We ran DFT (r2SCAN) on a neutral N interstitial in Ag2GaAl6 (C2/m) (27-atom cell) and found that its DOS within ~0.4 eV of EF is 0.351 states/eV per atom. We ran DFT-PBEsol on neutral antisite Pd on the Cu sublattice (site 2 of 3) in Sr2PdCu4Sb3 (P-4m2, no. 115) (30-atom cell) and found that its DOS within ~0.4 eV of EF is 0.330 states/eV per atom. When PdCu4In (Cmmm, no. 65) is calculated with hybrid DFT (HSE06), the DOS within ~0.4 eV of EF is 0.266 states/eV per atom. We ran r2SCAN+rVV10 on Pd2AuZn (P4/mmm) and found that its DOS within ~0.4 eV of EF is 0.482 states/eV per atom. We ran HISS on ZrTi2Pd3Zn6 (Imm2) and found that its DOS within ~0.4 eV of EF is 0.362 states/eV per atom. When μ-Nb7Co6 (at 4 GPa) is calculated with DFT (r2SCAN), the DOS within ~0.4 eV of EF is 0.984 states/eV per atom. When HfPdNiAl (F-43m) is calculated with TM, the DOS within ~0.4 eV of EF is 0.615 states/eV per atom. When MnIrCoAl (P4/nmm, no. 129) is calculated with hybrid DFT (HSE06), the DOS within ~0.4 eV of EF is 0.373 states/eV per atom, the spin polarization around the Fermi energy is -32.06 % and the maximum site-projected spin moment is 3.924 Bohr magnetons. We ran DFT (r2SCAN) on Cr5B3 (I4/mcm, no. 140) (+1.5% biaxial strain in the (001) plane) and found that its DOS within ~0.4 eV of EF is 0.764 states/eV per atom, its energy difference ΔE with respect to the unstrained lattice is 7.951 meV per atom and its ⟨σ∥⟩ (tension positive) is 9.208 GPa. When Al2In2N2PAs (Cm, no. 8) is calculated with DFT (r2SCAN), the DOS within ~0.4 eV of EF is 0.103 states/eV per atom, the highest Γ-point phonon frequency of the simulation cell is 673.2 cm⁻¹ and the In4N2PAs–Al4N2PAs mixing energy (Cm endmembers as reference) is 7.221 meV per atom. We ran DFT-PBEsol on Y3TiCo8 (R3m) and found that its DOS within ~0.4 eV of EF is 1.272 states/eV per atom, its spin polarization around the Fermi energy is -41.00 % and its maximum site-projected spin moment is 1.001 Bohr magnetons. We ran DFT-PBEsol on AgFe2GaTe4 (P1, no. 1) (remark: not the ground state) and found that its DOS within ~0.4 eV of EF is 0.958 states/eV per atom, its spin polarization around the Fermi energy is -55.85 %, its maximum site-projected spin moment is 2.910 Bohr magnetons and its energy relative to the I-42m ordering is 3.864 meV per atom.